Within DFT (r2SCAN), O12Sc6Te (R-3) is found to have an average volume per atom of 11 Å3/atom.
scheelite-type AsNdO4 (absolute temperature 300 K) was studied in DFT (r2SCAN), where its lattice contribution to the thermal conductivity equals 8.6 W m⁻¹ K⁻¹, its lattice thermal conductivity without isotope scattering equals 8.7 W m⁻¹ K⁻¹, its lattice thermal conductivity of a polycrystal with 100 nm grains equals 5.5 W m⁻¹ K⁻¹, its lattice thermal diffusivity equals 3.6 mm²/s, its constant-volume heat capacity equals 2.41 MJ/(m³ K) and its mode-heat-capacity-weighted average anharmonic linewidth as a percentage of frequency equals 1.2.
La2Pd2Pt6Sb (Amm2) was studied in DFT (r2SCAN), where its Vzz(La) equals -7.19 ×10²¹ V/m², its EFG asymmetry (La) equals 0.74, its absolute value of the nuclear quadrupole coupling constant of lanthanum equals 35.8 MHz, its highest NQR transition frequency for La equals 7.23 MHz, its Vzz(Pd) equals 6.15 ×10²¹ V/m² and its EFG asymmetry (Pd) equals 0.73.
Within PET-OMat-S (machine-learned potential), the (11-20) Ni2P2Ta surface (P-3m1) (d_slab = 14.6 Å) is found to have a γ_surf of 1.3 J m-2.
Cd3ZnS3Te (Pm) (+0.5% biaxial strain in the (010) plane) was studied in MACE-MPA-0+D3(BJ) (machine-learned potential), where its softest optical mode frequency at q = 0 (negative if unstable) equals 37.15 1/cm.
TiC(100) (Fm-3m) on top of NdGaO3(001) (Pnma) was studied in r2SCAN+rVV10 with HSE06 band edges (remark: this method failed a lab check: a barrier's change between two metals on one substrate; 4f levels left out), where its n-type Schottky barrier height equals 2.10 eV and its p-type Schottky barrier height equals 3.58 eV.
Within DFT (r2SCAN), AgAu8Zn6 (R-3) is found to have a density of states at the Fermi energy of 0.27 per eV per atom.
Within DFT (r2SCAN), LaRhZn2 (Pmmn) is found to have a bandwidth of hyperbolic dispersion of 0.00 eV and an average interband ε₂ between 800 and 2500 nm of 43.